DFT results

Pt₃Cd₂In₂ [R-3m, rhombohedral]
functional: r2SCAN meta-GGA
unit cell volume (hexagonal axes, Z = 3): 402.6 Å³
volume per atom: 19.17 Å³

AgTaS₃ [P2₁/m, monoclinic]
functional: r2SCAN+rVV10
unit cell volume: 193.4 Å³
number of atoms in the cell: 10

Al₂PSb [P-4m2, tetragonal]
functional: DFT (PBE)
unit cell volume: 101.2 Å³
number of formula units Z: 1
volume per atom: 25.30 Å³

TiNi₃ [R-3m, rhombohedral]
functional: MEAM (force field)
unit cell volume (hexagonal axes): 433.4 Å³
number of atoms in the cell: 36

HgZn₅Se₂Te₄ [P3m1, trigonal]
functional: DFT (PBEsol)
unit cell volume: 326.3 Å³
number of formula units Z: 1

In₂GaSbAs₂ [I-4m2, tetragonal]
functional: DFT (PBEsol)
unit cell volume: 339.2 Å³
number of formula units Z: 2
volume per atom: 28.27 Å³

GeSb₄Se₄ [P-3m1, trigonal]
functional: r2SCAN+D4
unit cell volume: 247.8 Å³
number of formula units Z: 1

CuPt [P4/mmm, tetragonal]
functional: r2SCAN-L
unit cell volume: 27.68 Å³
number of atoms in the cell: 2
volume per atom: 13.84 Å³

Zn₃Fe₂SiS₈ [P2₁, monoclinic]
functional: r2SCAN meta-GGA
unit cell volume: 572.9 Å³
number of formula units Z: 2

Y₂Cu₅Bi [P-6m2, hexagonal]
functional: r2SCAN meta-GGA
unit cell volume: 162.7 Å³
number of formula units Z: 1

AgC₆ [P6/mmm, hexagonal]
functional: r2SCAN+SOC
unit cell volume: 97.40 Å³
number of atoms in the cell: 7

kotoite-type nickel orthoborate
functional: r2SCAN+U
unit cell volume (22 atoms): 200.9 Å³
volume per atom: 9.130 Å³